{"compound": "PdAg3", "space_group": "P6_3/mmc", "method": "PBEsol", "conventional cell volume [Å³]": 128.5, "number of formula units Z": 2, "volume per atom [Å³]": 16.07}
{"compound": "SrCa", "space_group": "Pmma", "method": "PET-OMat-S (machine-learned potential)", "conventional cell volume [Å³]": 193.1, "number of formula units Z": 2}
{"compound": "Nb5AlC2", "space_group": "P-6m2", "method": "r2SCAN", "volume of the conventional unit cell (8 atoms) [Å³]": 119.5}
{"compound": "AuAgZnIn", "space_group": "F-43m", "method": "HSE12", "volume of the unit cell (16 atoms) [Å³]": 285.9}